DFT results

Within HSE06+D3, ordered InSe0.25S0.75 [P1] (remark: doubtful: it relaxed to a cell whose proportions differ from the given one's by over 8%) is found to have a cell volume V (8 atoms) of 208.3 Å³.

Within LDA, SrAl2H2 [P-3m1] is found to have a cell volume V of 76.89 Å³ and a number of atoms in the cell of 5.

Ag2CdGeS2Se2 [Fmm2] was studied in HSE06, where its cell volume V equals 796.5 Å³, its number of atoms in the cell equals 32 and its volume per atom equals 24.89 Å³.

MnGa4N5 [I-4] was studied in PBE, where its cell volume V equals 236.2 Å³ and its number of atoms in the cell equals 20.